Compound & Symmetry & Method & Calculated offset of the absorption onset above the band gap [eV] & E$_{onset}$ (direct absorption, α = 10/μm) [eV] & Direct contribution to the absorption coefficient at 589 nm [per μm] & Ideal solar cell efficiency η (thickness L = 0.5 μm, direct absorption) [%] \\
\hline
Li3BaMnN3 & R-3 & r2SCAN shifted to the HSE06 gap & 0.05 & 2.49 & 0.00 & 16.3 \\